[r²SCAN] cubic Na8GeP4 (space group No. 227): volume = 23.0 Å³ per atom
[r²SCAN with HSE06's shift] amorphous silicon-nitrogen (60 at.% Si and 40 at.% N, 2.742 g/cm3) (remark: a learned potential made the glass; this method failed a lab check: refractive index): refractive index at 633 nm = 2.963
[r²SCAN+rVV10] triclinic RePCl9 (space group No. 2): mean on site force constant (Re) = 326 N/m, mean on site force constant (P) = 498 N/m, mean on site force constant (Cl) = 120 N/m
[r²SCAN with HSE06 band edges] W3Re on amorphous Al2O3 (remark: a learned potential made the glass; doubtful): hole barrier = 4.21 eV
[GGA-PBEsol] monoclinic Fe2Pt2PdNi2 (space group No. 12), (001)-oriented surface, slab thickness = 11.7 Å: work function = 4.45 eV
[r²SCAN] monoclinic ordered Sn0.4Ge0.6 (space group No. 8): lattice constant a = 7.401 Å, lattice constant b = 4.279 Å, lattice constant c = 17.61 Å
[HSE] monoclinic ZrO2, Ga on the Zr site (Ga_Zr) (remark: the host may rearrange around Ga_Zr(+1)): net spin moment (charge +1) = 2 μB
[r²SCAN+U] triclinic AgMoF6 (space group No. 2): elastic constant (C24) = 3.8 GPa, elastic constant (C25) = -3.8 GPa, elastic constant (C26) = 0.5 GPa, elastic constant (C34) = -0.8 GPa, elastic constant (C35) = 0.6 GPa, elastic constant (C36) = -0.1 GPa
[r²SCAN+rVV10] monoclinic C5H5ClN2 (space group No. 14): electron mass (along b) = 2.7 m_e, electron mass (at 9° from [101]) = 12 m_e, electron mass (at 25° from [10−1]) = 20 m_e
[r²SCAN] triclinic K4NpO5 (space group No. 2): energy above hull = 0.0 meV/atom, cohesive energy = 4.57 eV/atom, density = 4.43 g/cm³, formation energy with spin-orbit coupling = -2.400 eV/atom
[r²SCAN] monoclinic AgGe2BO6 (space group No. 15): electron effective mass = 0.40 electron masses
[r²SCAN+U, scaled to measurement] monoclinic Ca3Mg5F16 (space group No. 13), ion: Mn2+: energy of Mn²⁺'s emission from r2SCAN+U = 2.41 eV
[r²SCAN] monoclinic HfZrTiNi3PdAs4 (space group No. 6): elastic constant (C44) = 75.5 GPa, elastic constant (C55) = 54.7 GPa, elastic constant (C66) = 72.3 GPa, elastic constant (C15) = 5.7 GPa, elastic constant (C25) = 0.5 GPa, elastic constant (C35) = 6.7 GPa
[r²SCAN] cubic NaWO3 (space group No. 221): shear modulus = 114 GPa, Young's modulus = 294 GPa
[r²SCAN] monoclinic MgZr4O9 (space group No. 12): static dielectric constant = 17.8
[HSE] orthorhombic MoO3 (space group No. 26), wavelength: 193: refractive index at 193 nm on HSE06's bands = 1.79, birefringence at 193 nm on HSE06's bands = 0.723